Computed values

[r2SCAN+rVV10] BiBr₃ bilayer (remark: this method failed a lab check: normal stiffness): normal traction–separation stiffness = 33.6 GPa/nm